{"formula": "MgPd (100)/6H SiC (10-10)", "xc": "r2SCAN+rVV10", "minimum interfacial distance [Å]": 2.08, "interface dipole [eV]": -0.75}